Calculated properties

crystal; space group; case; functional; static dielectric constant
CsUVO6; P21/c; -; r2SCAN+rVV10; 11.1
MgZnO2; P3m1, no. 156; (0001) biaxial strain, ε = +1.5%; PBEsol; 8.0